First-principles data

Q: What does rev-vdW-DF2 give for Ca5(PO4)3F in P63/m?
A: The unit cell volume (42 atoms) is 523.3 Å³.

Task: estimate the r²SCAN result for Ir4InSb12 in Im-3.
Answer: volume of the conventional unit cell 825.2 Å³ and number of formula units Z 2

Q: What does HSE give for Mg3In2GaAs3Se3 in Pmn2_1, orthorhombic?
A: The conventional cell volume (Z = 2) is 636.2 Å³.

Q: What does TM give for NaCO3 in R-3c, rhombohedral?
A: The cell volume (hexagonal axes, 30 atoms) is 365.4 Å³ and the volume per atom is 12.18 Å³.

Q: What does GGA-PBE give for rutile SnO2?
A: The volume of the conventional unit cell (6 atoms) is 74.98 Å³ and the volume per atom is 12.50 Å³.

Task: estimate the WC result for PbGe5 in C2/m, monoclinic.
Answer: unit cell volume (Z = 4) 626.5 Å³

Q: What does vdW-DF-cx give for calcite-type CdCO3?
A: The unit cell volume (hexagonal axes) is 343.8 Å³, the number of atoms in the cell is 30 and the volume per atom is 11.46 Å³.

Q: What does PET-MAD-S 1.6 (machine-learned potential) give for Sn3SeTe2 in I4/mmm?
A: The unit cell volume is 370.9 Å³, the number of formula units Z is 2 and the volume per atom is 30.91 Å³.

Q: What does SevenNet-l3i5 (machine-learned potential) give for Ni5Pt3Pd6Al2 in C2, monoclinic?
A: The unit cell volume (Z = 2) is 447.0 Å³.

Q: What does PET-OMAD-S (machine-learned potential) give for CsCl-type TiRu?
A: The cell volume V is 28.21 Å³ and the number of formula units Z is 1.

Task: estimate the SCAN+rVV10 result for Ta2SbO7F in Cmmm.
Answer: conventional cell volume 261.4 Å³ and number of atoms in the cell 22

Q: What does SevenNet-0 (machine-learned potential) give for Mn3PO7 in R3m, rhombohedral?
A: The conventional cell volume (hexagonal axes) is 406.6 Å³ and the number of atoms in the cell is 33.

Task: estimate the GGA-PBE result for HfSi2O6 in C222.
Answer: cell volume (Z = 2) 310.1 Å³

Task: estimate the PET-OMat-S+D3(BJ) (machine-learned potential) result for Mg7S2Se2Te3 in R3m.
Answer: volume of the unit cell (hexagonal axes) 1159 Å³, number of formula units Z 3 and volume per atom 27.59 Å³

Task: estimate the GGA-PBEsol result for Zr2Si3Ge5 in I-4m2, tetragonal.
Answer: volume of the unit cell 477.7 Å³, number of formula units Z 2 and volume per atom 23.89 Å³

Q: What does r²SCAN give for SrAlNbO5 in C2/c, monoclinic?
A: The volume of the unit cell (32 atoms) is 425.7 Å³ and the volume per atom is 13.30 Å³.

Q: What does PET-OMAD-S (machine-learned potential) give for ZrVSi in P4/nmm, tetragonal?
A: The volume of the conventional unit cell (6 atoms) is 95.56 Å³.

Q: What does SCAN+rVV10 give for rocksalt MoN?
A: The volume of the conventional unit cell is 80.38 Å³ and the number of formula units Z is 4.

Task: estimate the PET-OMAD-S (machine-learned potential) result for hcp Au in P6_3/mmc, hexagonal.
Answer: cell volume 33.92 Å³, number of atoms in the cell 2 and volume per atom 16.96 Å³

Q: What does BLYP give for Ti6C3S2 in C2/m, monoclinic?
A: The unit cell volume is 307.0 Å³ and the number of atoms in the cell is 22.

Q: What does r²SCAN give for LiY2CuTe4 in R3m, rhombohedral?
A: The volume of the unit cell (hexagonal axes, 24 atoms) is 687.6 Å³.

Q: What does HSE give for ZnHfN2 in P3m1, trigonal?
A: The unit cell volume (4 atoms) is 48.40 Å³ and the volume per atom is 12.10 Å³.

Task: estimate the r²SCAN+rVV10 result for NiPd3Cu2Sn2 in Pmmm, orthorhombic.
Answer: volume of the unit cell 233.8 Å³ and number of atoms in the cell 16

Task: estimate the GGA-PBE result for zincblende VN.
Answer: cell volume 88.42 Å³ and number of atoms in the cell 8

Q: What does r²SCAN give for K2Cu2Cd(CN)6 in C2/m, monoclinic?
A: The unit cell volume (34 atoms) is 627.6 Å³.

Q: What does BEEF-vdW give for Tl2Hg3Te4 in C2/c, monoclinic?
A: The cell volume V is 1345 Å³ and the number of formula units Z is 4.

Task: estimate the GGA-PBEsol result for CdAlSbS in R3m, rhombohedral.
Answer: cell volume V (hexagonal axes, Z = 3) 321.8 Å³

Task: estimate the r²SCAN result for CuScOTe in P4/nmm, tetragonal.
Answer: cell volume V (Z = 2) 134.5 Å³

Task: estimate the r²SCAN+U result for Na5PuO5 in C2/m, monoclinic.
Answer: unit cell volume 309.1 Å³, number of formula units Z 2 and volume per atom 14.05 Å³

Q: What does r²SCAN+rVV10 give for Na2Sn3GeAs4 in Cm, monoclinic?
A: The cell volume is 492.8 Å³ and the number of formula units Z is 2.

Q: What does GGA-PBE give for Mg2Bi in P-6m2, hexagonal?
A: The volume of the conventional unit cell is 79.48 Å³ and the number of formula units Z is 1.

Task: estimate the GGA-PBEsol result for Ni2CuIn2 in P-3m1, trigonal.
Answer: unit cell volume 77.53 Å³ and number of atoms in the cell 5